First-principles data

- Ti$_{2}$SiAsTe$_{2}$ [P-4m2]: r2SCAN+D3(BJ) volume of the unit cell 124.1 Å³, number of atoms in the cell 6
- Zr$_{4}$AsO$_{2}$S [P-6m2]: DFT-PBEsol volume of the unit cell (Z = 1) 119.6 Å³, volume per atom 14.95 Å³
- Mg2InGa9 [P4/mmm]: DFT-r2SCAN unit-cell volume 223.3 Å³, number of formula units Z 1
- zinc-blende AlP [F-43m]: PET-OMAD-S+D3(BJ) (machine-learned potential) unit cell volume (8 atoms) 159.7 Å³, volume per atom 19.96 Å³
- GeSi$_{4}$ [I4$_{1}$/amd]: PET-OMAD-S (machine-learned potential) unit-cell volume 409.7 Å³, number of formula units Z 4
- Na$_{2}$HgGeTe$_{4}$ [I-42m]: HSEsol cell volume V 464.6 Å³, number of formula units Z 2, volume per atom 29.04 Å³
- W$_{3}$MoSe$_{6}$Te$_{2}$ [P3m1]: MACE-MPA-0+D3(BJ) (machine-learned potential) unit-cell volume 258.5 Å³, number of formula units Z 1
- LiAlGeSiN$_{4}$ [Pc]: DFT-r2SCAN conventional cell volume 163.7 Å³, number of formula units Z 2
- RuRhAu2 [I-4m2]: SevenNet-0 (machine-learned potential) unit cell volume (8 atoms) 128.1 Å³
- Ca5Ag12Zn2 [C2/m]: DFT-r2SCAN unit cell volume (38 atoms) 809.4 Å³
- SiAs$_{4}$Te$_{7}$ [P-3m1]: r2SCAN+rVV10 volume of the unit cell (12 atoms) 328.6 Å³
- GaAlBi$_{2}$ [P-4m2]: PET-OMat-S (machine-learned potential) volume of the unit cell 135.1 Å³, number of formula units Z 1, volume per atom 33.78 Å³
- Nd2OSeF2 [P63/m]: DFT-r2SCAN unit cell volume 644.0 Å³, number of atoms in the cell 36
- Li$_{2}$RhO$_{2}$F [P-3m1]: DFT-PBEsol conventional cell volume 54.42 Å³, number of formula units Z 1
- CuAu5 [C2/m]: PET-OMat-S (machine-learned potential) volume of the unit cell 204.2 Å³, number of formula units Z 2
- In$_{4}$AlNSb$_{4}$ [R3m]: HSEsol cell volume V (hexagonal axes, 30 atoms) 872.1 Å³